We ran PBEsol+D3(BJ) on ZnCd<sub>3</sub>Hg<sub>2</sub>S<sub>4</sub>Se<sub>2</sub> (#1) (remark: doubtful: it includes the strain energy of another functional's geometry) and found that its energy of mixing ΔE<sub>mix</sub> (reference states: Cd<sub>3</sub>Hg<sub>3</sub>S<sub>4</sub>Se<sub>2</sub> and Zn<sub>3</sub>Cd<sub>3</sub>S<sub>4</sub>Se<sub>2</sub>, both in space group P1) is -5.768 meV atom⁻¹.